Calculated properties

Compound & Space group & Method & Remark & Result \\
\hline
cubic NiInSn & F-43m & PBEsol & - & cell volume V (12 atoms) 231.0 Å³ \\
Cs2ZnGe3Se8 & P212121 & BLYP & it relaxed far from the starting structure & cell volume V 2158 Å³; number of atoms in the cell 56; volume per atom 38.54 Å³ \\
TaTe4 & P4/mcc & LDA & - & cell volume V (10 atoms) 281.3 Å³ \\
rhombohedral TlAgB$_{2}$Br$_{8}$ & R-3 & r²SCAN+rVV10 & - & cell volume V (hexagonal axes, Z = 3) 949.7 Å³; volume per atom 26.38 Å³ \\
C15 UAl$_{2}$ & - & HSE06 & doubtful & cell volume V 465.6 Å³; number of atoms in the cell 24; volume per atom 19.40 Å³ \\
monoclinic Sr$_{2}$AgGe$_{2}$ & C2/m & MACE-MPA-0 (machine-learned potential) & - & cell volume V (20 atoms) 545.3 Å³; volume per atom 27.26 Å³ \\
BiGaTi5HfH2 & P4/mmm, No. 123 & PBEsol & - & cell volume V 142.2 Å³; number of atoms in the cell 10; volume per atom 14.22 Å³ \\
tetragonal KAg$_{2}$LaTe$_{4}$ & I4mm & r²SCAN+rVV10 & - & cell volume V (16 atoms) 468.6 Å³; volume per atom 29.29 Å³ \\
PuRu & Pm-3m & LDA & doubtful & cell volume V 35.59 Å³; number of atoms in the cell 2 \\
hexagonal BaCaSbH & P6$_{3}$mc & PBEsol+D3 & - & cell volume V 245.0 Å³; number of formula units Z 2; volume per atom 30.63 Å³ \\
rhombohedral Zn$_{3}$Hg$_{2}$STe$_{4}$ & R3m & vdW-DF-C09 & - & cell volume V (hexagonal axes) 882.9 Å³; number of formula units Z 3 \\
rhombohedral AlIn$_{3}$Sb$_{3}$N & R3m & PBEsol & - & cell volume V (hexagonal axes, 24 atoms) 649.0 Å³ \\